PBEsol predicts that NbP [I41md, tetragonal] has a lattice constant a of 3.316 Å, a lattice constant c of 11.30 Å, a density of 6.619 g/cm³, a mean distance to the nearest neighbour of 2.517 Å and a mean distance from Nb to its 6 nearest neighbours of 2.521 Å. When it is measured, a = 3.334, c = 11.378 Å (β, NbAs type) and the density is 6.5 g/cm³ (tetragonal, 298 K).
PBE gives a Zn dopant on an Al site (site 3 of 5) in ordered W0.5Mo0.5Al5 [P312, trigonal] (1 out of 30) a lattice constant a of 4.915 Å, a lattice constant c of 8.876 Å, a mean distance from the doped site to its 12 nearest neighbours of 2.786 Å and a change in volume per atom of -0.144 %.
PBEsol gives zincblende InSb a lattice constant a of 6.523 Å, a density of 5.661 g/cm³, a mean distance to the nearest neighbour of 2.825 Å and a mean distance from In to its 4 nearest neighbours of 2.825 Å. Measurements on it find a = 6.478 Å (zincblende) and a density of 5.78 g/cm³ (300 K).
LDA gives SnSi5C6 [P3m1] a lattice constant a of 3.143 Å and a lattice constant c of 15.52 Å.